DFT results

SevenNet-0 (machine-learned potential) predicts that Hf2GeTiO8 (Cmm2) has a volume of the conventional unit cell (Z = 2) of 275.7 Å³. PET-OMAD-S (machine-learned potential) gives YNbO4 (P2/c) a volume of the conventional unit cell of 144.4 Å³ and a number of atoms in the cell of 12. r²SCAN predicts that Cd2Hg4S3Se3 (Cm) has a volume of the conventional unit cell of 663.0 Å³ and a number of formula units Z of 2. r²SCAN gives Na3PdO4 (P2/c) a volume of the conventional unit cell (16 atoms) of 184.3 Å³ and a volume per atom of 11.52 Å³.